Calculated properties

MnKRb2H6 (space group Fm-3m, cubic) was studied in r2SCAN shifted to the HSE06 gap, where its direct absorption at 589 nm equals 0.00 per μm and its efficiency of an ideal solar cell 0.5 μm thick by direct absorption equals 4.8 %.
TmN (space group Fm-3m) was studied in r2SCAN shifted to the HSE06 gap, where its direct absorption at 589 nm equals 18 per μm and its efficiency of an ideal solar cell 0.5 μm thick by direct absorption equals 17.2 %.
Within r2SCAN shifted to the HSE06 gap, PaBaO3 (space group Pm-3m, cubic) is found to have a direct absorption at 589 nm of 7.1 per μm and an efficiency of an ideal solar cell 0.5 μm thick by direct absorption of 20.9 %.